Computed values

Al<sub>3</sub>AsTe<sub>3</sub> in Cm
functional: HSE06+D3
volume of the unit cell (14 atoms): 382.8 Å³

Co4GeSi3 in R3
functional: GFN1-xTB (tight binding)
volume of the unit cell (hexagonal axes): 278.2 Å³
number of formula units Z: 3

Y2Al3GaN6 in P1
functional: DFT (PBEsol)
volume of the unit cell: 150.5 Å³
number of formula units Z: 1
volume per atom: 12.54 Å³

IrAgRb2Cl6 in No. 164
functional: PET-OMat-S (machine-learned potential)
volume of the unit cell: 306.3 Å³
number of atoms in the cell: 10

TeBr<sub>2</sub> in Cmcm
functional: r2SCAN+D4
volume of the unit cell: 400.9 Å³
number of atoms in the cell: 12

TlPbI<sub>3</sub> in Cmcm
functional: HSE06 hybrid DFT
volume of the unit cell: 860.4 Å³
number of atoms in the cell: 20

PaGa in Cmcm
functional: r2SCAN meta-GGA
volume of the unit cell (8 atoms): 181.6 Å³

BaAc<sub>2</sub>BeO<sub>5</sub> in I4/mcm
functional: DFT (PBEsol)
volume of the unit cell (36 atoms): 529.9 Å³
volume per atom: 14.72 Å³

KYbO<sub>2</sub> in I-42d
functional: r2SCAN meta-GGA
volume of the unit cell (16 atoms): 313.0 Å³

CdZn<sub>3</sub>S<sub>2</sub>Se<sub>2</sub> in R3m
functional: DFT-LDA
volume of the unit cell (hexagonal axes, 24 atoms): 516.2 Å³

Ga2NiRhBa in No. 119
functional: rSCAN
volume of the unit cell: 208.1 Å³
number of formula units Z: 2

SrZnSbF in P4/nmm
functional: PET-OMAD-S (machine-learned potential)
volume of the unit cell (Z = 2): 169.0 Å³
volume per atom: 21.13 Å³